1. Au$_3$ScO$_6$ [P-1], zirconium replacing scandium: HSE (remark: further charges may be stable) (1+/0) level relative to the valence band maximum 1.97 eV, (1+/0) level's depth below the conduction band minimum 0.57 eV
2. stillwellite-type LaGeBO$_5$ [P3$_1$], germanium antisite on the lanthanum site: r2SCAN with HSE06 band edges (1+/1-) level relative to the valence band maximum 2.01 eV, (1+/1-) level's depth below the conduction band minimum 4.08 eV
3. alpha-Al2O3 [R-3c], S on O's site: HSE (remark: further charges may be stable) (4+/2+) level relative to the valence band maximum 1.21 eV, (4+/2+) level's depth below the conduction band minimum 6.88 eV, (2+/0) level relative to the valence band maximum 1.82 eV, (2+/0) level's depth below the conduction band minimum 6.27 eV
4. CdAl$_4$Sb$_4$S [R3m], carbon replacing antimony, Wyckoff position 3a (0, 0, 0.74): r2SCAN+rVV10 with HSE06 band edges (0/1-) level relative to the valence band maximum 0.05 eV, (0/1-) level's depth below the conduction band minimum 1.29 eV